First-principles data

## PbSn2HgS4 [P2/m]
PBEsol results
unit cell volume (Z = 1): 186.3 Å³

## Ni2Zn3 [R-3m]
r2SCAN results
volume of the conventional unit cell (hexagonal axes, 15 atoms): 180.3 Å³

## ordered Ba0.25Sr0.75 [Fm-3m]
PBEsol results
unit cell volume: 847.7 Å³
number of atoms in the cell: 16

## In3P2As [Pmm2]
PBEsol results
cell volume V (12 atoms): 315.6 Å³

## CuPdLa [P-6m2]
r2SCAN results
conventional cell volume (3 atoms): 64.83 Å³

## Ge2Te [Cmcm]
r²SCAN+rVV10 results
cell volume V: 333.5 Å³
number of atoms in the cell: 12
volume per atom: 27.79 Å³

## MoWSTeSe2 [Cm]
PET-OMat-S+D3(BJ) (machine-learned potential) results
unit cell volume: 495.9 Å³
number of formula units Z: 4

## LiCuO2 [C2/m]
r2SCAN results
unit cell volume (Z = 2): 74.40 Å³
volume per atom: 9.300 Å³

## IrCrSe4 [P21/c]
r2SCAN results
conventional cell volume (12 atoms): 221.2 Å³

## Mg2GeO4 [Fddd]
PBEsol results
unit cell volume: 624.2 Å³
number of formula units Z: 8
volume per atom: 11.15 Å³

## copper cadmium tin selenide [Fmm2]
r2SCAN results
unit cell volume (Z = 4): 787.1 Å³

## YbHAt [P4/nmm]
r²SCAN+rVV10 results
unit-cell volume: 144.0 Å³
number of atoms in the cell: 6